Q: What does r²SCAN+SOC give for Au2In2SnSb in R3m?
A: The unit cell volume (hexagonal axes, 18 atoms) is 443.5 Å³.

Q: What does DFT-r2SCAN give for orthorhombic CsScTe2 in Cmcm?
A: The unit cell volume (Z = 4) is 580.7 Å³.